{"compound": "CsAmW2O8", "space_group": "C2/c", "method": "r2SCAN shifted to the HSE06 gap", "onset of direct absorption at 1 per μm [eV]": 3.40, "calculated onset above band gap [eV]": 0.07, "onset of direct absorption at 10 per μm [eV]": 5.41, "direct absorption at 589 nm [per μm]": 0.00, "efficiency of an ideal solar cell 0.5 μm thick by direct absorption [%]": 1.4}